{"compound": "V₆RhPd", "space_group": "Pm3̄", "method": "PBEsol", "electronic density of states near the Fermi level (within about 0.2 eV) [states/eV per atom]": 1.159, "Voigt–Reuss–Hill shear modulus [GPa]": 99.77, "E_VRH [GPa]": 261.0, "C11 [GPa]": 404.6, "C12 [GPa]": 137.1, "C44 [GPa]": 81.89}
{"compound": "C2H10N2O12S4Zn3", "space_group": "C2/c", "method": "r2SCAN+rVV10", "bandgap pressure coefficient αP [meV/GPa]": 36.9, "theoretical change in band gap per unit volumetric strain [eV]": -0.97, "theoretical dE_g^dir/d ln V [eV]": -0.83, "incompressibility K [GPa]": 26.2}
{"compound": "ZnSnSi₂O₆", "space_group": "C2/c", "method": "r2SCAN+SOC", "spin-orbit-induced spin splitting in the valence band [meV]": 0.00, "valence-band spin-splitting constant [eV Å]": 0.00, "spin splitting of the conduction band [meV]": 0.00, "k-linear conduction-band spin-splitting coefficient [eV Å]": 0.00}
{"compound": "FrLiAm₂O₄", "space_group": "Cmcm", "method": "r2SCAN", "magnetic polarization J [T]": 1.05, "spin polarization ratio at the Fermi level [%]": 100}
{"compound": "indium gallium zinc oxide", "space_group": "Cmcm", "system": "T/K = 600", "method": "r2SCAN", "κ_lat [W/(m·K)]": 8.6, "lattice thermal conductivity κl in the absence of isotopic disorder [W/(m·K)]": 8.6, "lattice thermal conductivity κL for 100 nm grains [W/(m·K)]": 6.0, "lattice thermal diffusivity [mm²/s]": 2.6, "constant-volume heat capacity [MJ/(m³ K)]": 3.24, "mode-heat-capacity-weighted average anharmonic linewidth as a percentage of frequency": 3.8}
{"compound": "lanarkite-type dilead molybdate", "method": "r2SCAN", "electric field gradient Vzz at Mo [×10²¹ V/m²]": -3.63, "electric field gradient asymmetry η at the molybdenum nucleus": 0.57, "magnitude of e²qQ/h at the Mo site [MHz]": 1.93, "maximum molybdenum nuclear quadrupole resonance (NQR) frequency [MHz]": 0.548}
{"compound": "W₂Nb", "space_group": "Cmcm", "system": "+2.4% equibiaxial strain in (100)", "method": "r2SCAN", "maximum distance from Nb to its first-shell neighbors [Å]": 2.855, "lattice strain Δd/d0 of the (100) planes [%]": -1.674}
{"compound": "Li₂ScIO₆", "space_group": "R3", "system": "O vacancy defect, 9b site (0.05, 0.68, 0.29), in equilibrium with the compound's decomposition products", "method": "r2SCAN with HSE06 band edges", "remark": "further charges may be stable", "formation energy in the +2 charge state with the Fermi level at the valence band maximum [eV]": -1.65, "formation energy in the +1 charge state with the Fermi level at the valence band maximum [eV]": 0.31, "formation energy in the 0 charge state with the Fermi level at the valence band maximum [eV]": 2.46}
{"compound": "SrAgZnGa2", "space_group": "I-4m2", "method": "r2SCAN", "bulk elastic modulus [GPa]": 61}
{"compound": "AlB2-type TaB2", "space_group": "P6/mmm", "method": "r2SCAN", "a-axis thermal pressure coefficient at room temperature [MPa/K]": 5.7, "thermal pressure coefficient along the b axis at room temperature [MPa/K]": 5.7, "thermal pressure coefficient along the c axis at room temperature [MPa/K]": 7.7}
{"compound": "V2O5", "space_group": "Cmcm", "system": "holes", "method": "r2SCAN+SOC", "remark": "The holes are so heavy that they may hop rather than move in bands, which the calculation assumes", "absolute Seebeck coefficient S(T = 300 K) at doping level N = 1e+18 cm⁻³ [μV/K]": 811, "absolute Seebeck coefficient S(T = 300 K) at doping level N = 1e+19 cm⁻³ [μV/K]": 613, "absolute Seebeck coefficient S(T = 300 K) at doping level N = 1e+20 cm⁻³ [μV/K]": 414, "absolute Seebeck coefficient S(T = 300 K) at doping level N = 1e+21 cm⁻³ [μV/K]": 216}
{"compound": "Ti2BiS", "space_group": "R-3m", "method": "r2SCAN", "ρλ along the worst axis [×10⁻¹⁶ Ω m²]": 21.8}
{"compound": "Ni₂GeTe₅", "space_group": "P3̄m1", "method": "r2SCAN+rVV10", "mass density [g/cc]": 7.19, "ΔE vs. competing phases [meV/atom]": 8, "energy of cohesion [eV/atom]": 3.49, "density of states at the Fermi level [per eV per atom]": 0.44}
{"compound": "AgGeF₅", "space_group": "C2/c", "method": "r2SCAN", "highest phonon frequency ω_max [1/cm]": 696, "maximum longitudinal phonon frequency at the Gamma point [1/cm]": 696, "first moment of the normalized phonon density of states [1/cm]": 287, "Debye temperature from the mean phonon frequency [K]": 551, "largest phonon band gap [1/cm]": 58, "zero-point vibrational energy [meV/atom]": 53.5}
{"compound": "BaCa2Br6", "space_group": "P-31m", "method": "r2SCAN", "cell volume per atom [Å^3/atom]": 37.0}
{"compound": "ZrIn₂(116) surface", "space_group": "I4₁/amd", "system": "terminated by ZrIn₂ over ZrIn₂", "method": "r2SCAN", "γ_surf [J m⁻²]": 0.96}